Calculated properties

When neodymium-site europium (Eu_{Nd}) in monoclinic I3 Nd1 O9 (space group No. 14) is calculated with r2SCAN with HSE06 band edges, the unpaired electron count excluding 4f shells at charge 0 is 6 and the unpaired electron count excluding 4f shells at charge -1 is 7. When Sm on Sc's site in Sc3GaO6 (space group R-3) is calculated with r2SCAN with HSE06 band edges, the unpaired electron count excluding 4f shells at charge +1 is 1 and the unpaired electron count excluding 4f shells at charge 0 is 0.00. When Dy on Sr's site in Sr2GeSe4 (space group Ama2) (site 4a at 0 0 0) is calculated with r2SCAN+rVV10 with HSE06 band edges, the unpaired electron count excluding 4f shells at charge +1 is 0.00, the unpaired electron count excluding 4f shells at charge 0 is 1 and the unpaired electron count excluding 4f shells at charge -1 is 0.00. We ran r2SCAN with HSE06 band edges on Pr on Mg's site in forsterite (Mg2SiO4) (space group Pnma) (site 4c at 0.22 0.25 0.49) (remark: further charges may be stable) and found that its unpaired electron count excluding 4f shells at charge +1 is 0.00 and its unpaired electron count excluding 4f shells at charge 0 is 1. We ran r2SCAN with HSE06 band edges on Pr on Ca's site in Ca3AlN3 (space group P21/c) (site 4e at 0.08 0.14 0.15) (remark: further charges may be stable) and found that its unpaired electron count excluding 4f shells at charge +1 is 0.00 and its unpaired electron count excluding 4f shells at charge 0 is 1. When barium-site praseodymium (Pr_{Ba}) in monoclinic Ba2 O7 Si2 Zn1 (space group No. 15) is calculated with r2SCAN with HSE06 band edges (remark: further charges may be stable), the unpaired electron count excluding 4f shells at charge +1 is 0.00 and the unpaired electron count excluding 4f shells at charge 0 is 1. We ran r2SCAN with HSE06 band edges on an erbium monovacancy (V_{Er}) in erbium pyrogermanate (Er2Ge2O7) and found that its unpaired electron count excluding 4f shells at charge -1 is 0.00, its unpaired electron count excluding 4f shells at charge -2 is 1 and its unpaired electron count excluding 4f shells at charge -3 is 0.00. When palladium-site gadolinium (Gd_{Pd}) in monoclinic Ge1 Pd1 S2 Se1 (space group No. 12) is calculated with r2SCAN+rVV10 with HSE06 band edges, the unpaired electron count excluding 4f shells at charge +1 is 0.00, the unpaired electron count excluding 4f shells at charge 0 is 1 and the unpaired electron count excluding 4f shells at charge -1 is 0.00.